Computed values

## monoclinic HfO2 [P21/c], S on O's site next to Y on Hf's site
PBE0 results
remark: a level of S_O–Y_Hf may be missing
transition level above valence band (+3/+1): 2.06 eV
transition level above valence band (+1/-1): 2.67 eV